Calculated properties

Compound; Symmetry; Theory; Result
Zr8CuRuRh2; I4/mmm; GGA-PBEsol; "unit cell volume (24 atoms) 447.4 Å³; volume per atom 18.64 Å³"
ZrAuAg; I4mm; TM; unit-cell volume (Z = 2) 110.5 Å³
ordered InP0.5As0.5; P-4m2; GGA-PBEsol; "conventional cell volume (4 atoms) 107.1 Å³; volume per atom 26.77 Å³"
La4Te2Se2H3F; Cm; HSE; cell volume V (24 atoms) 518.9 Å³
TiPt3Si4; Pm; r²SCAN; "unit-cell volume 122.5 Å³; number of atoms in the cell 8; volume per atom 15.31 Å³"
LiBa2AsTe; P63/mmc; r²SCAN+rVV10; "unit cell volume 333.7 Å³; number of formula units Z 2"
V2AlSb3; P-4m2; r²SCAN; "unit cell volume 112.5 Å³; number of atoms in the cell 6"
Au3Hg2In3Se8; P-4; LDA; cell volume (Z = 1) 441.3 Å³